## LuSc3N4 (P-6m2)
SevenNet-0 (machine-learned potential) results
C44: 104.7 GPa
Voigt-Reuss-Hill Poisson ratio ν_VRH: 0.313

## BiMg2CrO6 (Cmcm)
r2SCAN+U results
shear modulus of elasticity: 34.6 GPa
elastic modulus: 91.6 GPa
Poisson's ratio: 0.32
ρ_calc: 5.10 g/cm³
hydrostatic bulk modulus: 83.9 GPa
universal anisotropy: 1.8

## Ga20BiLa11O48 (F222)
HSE06 hybrid DFT results
volume: 13 Å3/atom

## VNiSi (Pnma)
r2SCAN meta-GGA results
percent change in lattice parameter a per 1% change in volume: 0.27
relative change in lattice constant b (%) for a volume expansion of 1%: 0.49
percent expansion of the c axis for 1% volume expansion: 0.24

## Bi2Cs3 (C2/c)
r2SCAN+rVV10 results
cesium phonon band centre: 48 1/cm
bismuth phonon band centre: 53 1/cm

## cubic RbGeI3(100) with a cubic NbC(100) overlayer
r2SCAN+rVV10 with HSE06 band edges results
remark: this method failed a lab check: a barrier's change between two metals on one substrate
Schottky barrier Φn: 0.796 eV
Schottky barrier Φp: -0.438 eV

## MnCaF5 (C2/c)
r2SCAN+U results
B0: 75 GPa

## V2Ce5O12 (P1)
r2SCAN+U results
Js: 0.26 T
spin polarization of the density of states at the Fermi level: 100 %

## MgCoSn2V3P6O24 (P1)
r2SCAN+U results
formation energy relative to the convex hull: 59 meV per atom
ρ_calc: 3.68 g/cm³
spin-orbit-corrected formation energy per atom: -2.384 eV/atom

## TmYCr2O8 (F222)
r2SCAN+U results
conduction-band density-of-states effective mass: 5.8 m_0
conduction-band effective DOS at 300 K: 3.5e+20 cm^-3
ΔE to next CB (same spin): 0.26 eV
separation between Ec↑ and Ec↓: 0.66 eV
effective hole mass: 5.0 m_0
density-of-states mass md* for holes: 6.2 m_0

## BaH2SiP4O14 (P-1), at a temperature of 600 K
r2SCAN meta-GGA results
κ_lat: 1.8 W m-1 K-1
lattice thermal conductivity without isotope scattering: 1.8 W m-1 K-1
lattice thermal diffusivity (D_lat): 0.62 mm²/s
ρc_v: 2.85 MJ/(m³ K)

## Ga5Zn2Sr5 (C2/m)
r2SCAN meta-GGA results
DOS(EF): 0.62 per eV per atom

## MoNbSi2C4 (P3m1)
r2SCAN meta-GGA results
volume: 12 Å3/atom

## LiMn3Te4 (Pm-3m)
r2SCAN meta-GGA results
E_f: -0.6 eV/atom

## La2TeS2 (P-3m1)
HSE06 hybrid DFT results
theoretical Eg^dir: 3.03 eV
theoretical E_gap with SO coupling: 2.50 eV

## Ga2Au8Si (C2/m)
r2SCAN meta-GGA results
absorptive part ε2 of the interband dielectric function averaged from 800 to 2500 nm: 60

## ZnTlSbCl6 (P312)
r2SCAN+rVV10 results
Tl 6s orbital occupancy per atom: 2.0
mean energy of the filled thallium 6s states measured from the valence band edge: -3.22 eV
Tl 6p orbital occupancy per atom: 0.7
Zn 3d orbital occupancy per atom: 10
mean energy of the filled zinc 3d states measured from the valence band edge: -5.95 eV
Sb 5s orbital occupancy per atom: 2.0

## B0.633Ni0.367As (F-43m), random solid solution
r2SCAN meta-GGA results
mean first-shell distance R for B–As pairs: 2.08 angstrom
mean first-shell distance R for Ni–As pairs: 2.28 angstrom

## rhombohedral BiAlO3(11-20) deposited on tetragonal Ga2AsP(112) [zincblende (110)]
r2SCAN+rVV10 with HSE06 band edges results
ΔEv (BiAlO3 relative to Ga2AsP): -2.36 eV

## SnCdCuAgSeS3 (P1), -1.5% biaxial strain parallel to (010)
DFT (PBEsol) results
remark: doubtful: the gap is so narrow that the bands may be crossed or inverted
theoretical band gap: 0.0 eV

## In2SnBi3 (P21/m)
r2SCAN+rVV10 results
DOS-weighted average of E − EF over occupied Sn 5p states: -2.94 eV
Bi 6s orbital occupancy per atom: 1.8
DOS-weighted average of E − EF over occupied Bi 6s states: -10.82 eV
Bi 6p orbital occupancy per atom: 3.1
DOS-weighted average of E − EF over occupied Bi 6p states: -2.76 eV

## cubic Pb(110) on top of orthorhombic ZnSiN2(010)
r2SCAN+rVV10 results
minimum distance across the interface d_min: 2.35 angstrom
dipole potential step across the interface: -1.05 eV

## Y6SiP2S3 (C2/m)
r2SCAN meta-GGA results
stiffness coefficient c11: 193 GPa
stiffness coefficient c12: 32.5 GPa
stiffness coefficient c13: 33.7 GPa
stiffness coefficient c22: 164 GPa
stiffness coefficient c23: 68.5 GPa
stiffness coefficient c33: 159 GPa

## GaInIr (P-62m)
r2SCAN meta-GGA results
NN Ir–Ga separation: 2.59 angstrom
NN Ir–In separation: 2.76 angstrom